Simulation summary

CsRbSr2P2 (P4mm)
functional: vdW-DF3-opt1
CBM effective mass: 0.26 mₑ

CsNa2TaO4 (I-42m)
functional: DFT-r2SCAN
CBM effective mass: 0.55 mₑ

monoclinic GeIrSe (P21/c)
functional: DFT-r2SCAN
CBM effective mass: 0.52 mₑ

RbPbFeBr5 (C2/c)
functional: r²SCAN+U+rVV10
CBM effective mass: 11.00 mₑ

monoclinic PdTeO4 (P21/c)
functional: DFT-r2SCAN
CBM effective mass: 0.66 mₑ

monoclinic C11H10O2 (P21)
functional: r²SCAN+rVV10
CBM effective mass: 2.60 mₑ

monoclinic C10H17NO3 (P21)
functional: r²SCAN+rVV10
CBM effective mass: 1.10 mₑ

hexagonal NpHCl2 (P63/mmc)
functional: r²SCAN+rVV10
CBM effective mass: 8.80 mₑ

cubic Zn4Be3Si3O12S (P-43n)
functional: DFT-r2SCAN
CBM effective mass: 0.45 mₑ

triclinic Y7FeBr12 (P-1)
functional: r²SCAN+rVV10
CBM effective mass: 5.80 mₑ

trigonal LiHgRhF6 (P-31c)
functional: DFT-r2SCAN
CBM effective mass: 2.20 mₑ

monoclinic BaGeS3 (P21/c)
functional: r²SCAN+rVV10
CBM effective mass: 0.73 mₑ

Ag2PdAlF6 (P-1)
functional: DFT-r2SCAN
CBM effective mass: 0.92 mₑ

rhombohedral YCd2SbO6 (R3)
functional: mBJ
CBM effective mass: 0.39 mₑ

trigonal PbZn5Se6 (P3m1), constrained to the PbZn5S6 lattice
functional: r²SCAN+D3(BJ)
CBM effective mass: 0.69 mₑ

hexagonal LaHBrI (P63mc)
functional: vdW-DF3-opt1
CBM effective mass: 0.93 mₑ

monoclinic CdMnSe2 (Cm)
functional: vdW-DF-cx+U
CBM effective mass: 0.13 mₑ

Fr3RbAu4 (Pmmm)
functional: DFT-PBEsol
CBM effective mass: 0.18 mₑ

Rb3YPu2O9 (P3m1)
functional: DFT-r2SCAN
CBM effective mass: 15.00 mₑ

triclinic C20H14N4 (P-1)
functional: r²SCAN+D3(BJ)
remark: doubtful
CBM effective mass: 2.62 mₑ

triclinic AgAlGeSeS3 (P1)
functional: DFT-HSE06
CBM effective mass: 0.28 mₑ

AgCuHgSiS4 (I-4)
functional: DFT-PBEsol
CBM effective mass: 0.11 mₑ

antifluorite Na2S (Fm-3m)
functional: DFT-r2SCAN
CBM effective mass: 0.32 mₑ

monoclinic strontium amide (P21/c)
functional: DFT-r2SCAN
CBM effective mass: 0.48 mₑ

ErScS3 (Pnma)
functional: DFT-r2SCAN
CBM effective mass: 1.10 mₑ

orthorhombic AgAuF7 (Pnma)
functional: DFT-r2SCAN
CBM effective mass: 3.30 mₑ

monoclinic Y3In3SeS5 (Cm)
functional: DFT-r2SCAN
remark: doubtful: this method may have relaxed the cell to another structure than the given one
CBM effective mass: 0.45 mₑ

CuBSe2 (Pna21)
functional: HLE16
CBM effective mass: 0.73 mₑ

rhombohedral LaNdN2 (R-3m)
functional: DFT-r2SCAN
CBM effective mass: 0.18 mₑ

trigonal SrBeAsH (P3m1)
functional: DFT-r2SCAN
CBM effective mass: 0.54 mₑ

rhombohedral ScZnAlO4 (R3m)
functional: DFT-PBEsol
CBM effective mass: 0.40 mₑ

tetragonal Ba3Bi2O6 (I4/mmm)
functional: DFT-r2SCAN
CBM effective mass: 0.63 mₑ